Task: estimate the r2SCAN result for Ba2InAlO5 (Imma).
Answer: unit cell volume (36 atoms) 551.1 Å³

Task: estimate the r2SCAN result for Al2 Cu1 N5 Si2 (P2_1, monoclinic).
Answer: unit-cell volume 200.4 Å³ and number of formula units Z 2

Task: estimate the r2SCAN0 result for orthorhombic LaInO3.
Answer: unit cell volume 276.4 Å³ and number of formula units Z 4

Q: What does HSE06 give for Fe2Al3Ga (C2)?
A: The conventional cell volume is 148.9 Å³, the number of formula units Z is 2 and the volume per atom is 12.41 Å³.

Task: estimate the LDA result for UMn4P2 (P42/mnm).
Answer: cell volume V (Z = 2) 169.8 Å³

Task: estimate the PET-OMAD-S (machine-learned potential) result for Ba2 S5 Y2 (Ima2, orthorhombic).
Answer: volume of the conventional unit cell (Z = 4) 1062 Å³

Q: What does PBEsol+D3 give for K2NaLiZn2Te4 (C222)?
A: The unit cell volume (20 atoms) is 561.7 Å³ and the volume per atom is 28.09 Å³.

Task: estimate the r2SCAN+rVV10 result for TaOCl2 (C2/m).
Answer: unit cell volume 318.1 Å³ and number of atoms in the cell 16

Task: estimate the r2SCAN result for Ge3Si2 (Imm2).
Answer: unit cell volume 432.4 Å³, number of formula units Z 4 and volume per atom 21.62 Å³

Task: estimate the BEEF-vdW result for A15 V3Si (Pm-3n, cubic).
Answer: cell volume 103.8 Å³ and number of formula units Z 2

Q: What does r2SCAN give for FrAgSnCl6 (P312)?
A: The unit cell volume (Z = 1) is 320.3 Å³.

Q: What does TPSS give for YCoH6 (R-3m)?
A: The unit cell volume (hexagonal axes, 24 atoms) is 173.4 Å³ and the volume per atom is 7.226 Å³.